DFT results

When monoclinic GdTlK2I6 (C2, no. 5) is calculated with r²SCAN+U ΔSCF, scaled to measurement, the predicted lowest Ce³⁺ 4f → 5d excitation energy is 3.23 eV.